Simulation summary

CdSe3I2 (P-1) by r2SCAN meta-GGA -> unit-cell volume 436.9 Å³, number of formula units Z 2
3R-CaSi2 by DFT (PBEsol) -> volume of the unit cell (hexagonal axes) 197.3 Å³, number of atoms in the cell 9, volume per atom 21.92 Å³
InGa3Al2N3AsP2 (P1) by r2SCAN meta-GGA -> volume of the unit cell 196.7 Å³, number of atoms in the cell 12
PdTe2 (Pa-3) by PET-OMat-S (machine-learned potential) -> cell volume V 299.2 Å³, number of formula units Z 4, volume per atom 24.94 Å³
TlBiHf2O6 (R3) by r2SCAN meta-GGA -> conventional cell volume (hexagonal axes) 435.0 Å³, number of atoms in the cell 30
In4BPAs4 (Imm2) by PET-MAD-S 1.6 (machine-learned potential) -> volume of the conventional unit cell (20 atoms) 489.1 Å³
Rb2VW5O18 (Cmmm) by PBE+U -> unit cell volume (52 atoms) 750.4 Å³, volume per atom 14.43 Å³
P3N3Br10 (Cm) by r²SCAN+D4 -> unit cell volume 1005 Å³, number of atoms in the cell 32
Mg4InAsTe4 (Cmc2_1) by HSE06 hybrid DFT -> unit cell volume 1306 Å³, number of atoms in the cell 40
InGaAlSb3 (P3m1) by DFT (PBEsol) -> unit cell volume (Z = 1) 189.6 Å³
KTlI2 (R-3m) by DFT (PBEsol) -> cell volume V (hexagonal axes, 12 atoms) 506.2 Å³
Sr4Au3Sn (Pmm2) by r2SCAN meta-GGA -> cell volume V (8 atoms) 247.6 Å³
BaZnBiF (P4/nmm) by SCAN+rVV10 -> unit cell volume (Z = 2) 194.6 Å³
ZnS (P6_3mc) by HSE06 hybrid DFT -> unit cell volume 556.9 Å³, number of formula units Z 14, volume per atom 19.89 Å³
Lu2Hf3Ta2O14 (C2/m) by r2SCAN meta-GGA -> volume of the conventional unit cell 548.5 Å³, number of formula units Z 2
CuSO4 (F-43m) by DFT (PBE) -> unit-cell volume (Z = 4) 491.9 Å³, volume per atom 20.49 Å³
Mo3Re4Al (Im-3m) by DFT (PBEsol) -> volume of the unit cell (16 atoms) 235.5 Å³, volume per atom 14.72 Å³
CoCd2 (Fddd) by DFT (PBEsol) -> unit cell volume 820.0 Å³, number of formula units Z 16
CoO (R-3m) by r2SCAN meta-GGA -> unit cell volume (hexagonal axes) 117.1 Å³, number of formula units Z 6
ZrTaRu2 (Fm-3m) by SCAN -> unit-cell volume 260.0 Å³, number of formula units Z 4
Zn5S4Se (R3m) by PBEsol+D3(BJ) -> conventional cell volume (hexagonal axes) 593.3 Å³, number of formula units Z 3
TiV2S7 (P-1) by r²SCAN+rVV10 -> unit-cell volume (Z = 4) 737.2 Å³, volume per atom 18.43 Å³
SrMgAg (P4/nmm) by DFT-LDA -> unit cell volume (Z = 2) 155.4 Å³, volume per atom 25.89 Å³
W3MoO12 (P4/mmm) by SevenNet-l3i5 (machine-learned potential) -> cell volume (16 atoms) 229.9 Å³